DFT results

According to hybrid DFT (HSE06), C8H16CaO9P2 [C2/c, monoclinic] has a calculated least direct gap of 5.16 eV and a calculated band gap with spin-orbit coupling of 5.16 eV.